## C10H10Br4N2Pt (C2/m, No. 12), +3% [001]/[010] shear strain
r2SCAN+D3(BJ) results
m_e*: 3.00 m0